We ran r²SCAN+rVV10 on WYB4 (Cmmm, No. 65) and found that its magnetic moment is 0.00 Bohr magnetons per atom.

When cesium sulfamate (P21/c, No. 14) is calculated with r²SCAN+SOC, the valence-band spin-splitting energy is 0.00 meV, the valence-band spin-splitting strength αv is 0.00 eV Å, the CB spin splitting is 0.00 meV and the coefficient α of the linear-in-k spin splitting in the conduction band is 0.00 eV Å.